Calculated properties

Crystal & Space group & Functional & Highest phonon frequency [cm-1] & Highest longitudinal phonon frequency at gamma [cm-1] & Mean phonon frequency [cm-1] & Debye temperature of the mean phonon frequency [K] & Widest phonon gap [cm-1] & Zero point energy [meV/atom] \\
\hline
Li$_{2}$MoO$_{6}$Te & P2$_{1}$/c & r2SCAN & 951 & 951 & 379 & 726 & 58 & 70.4 \\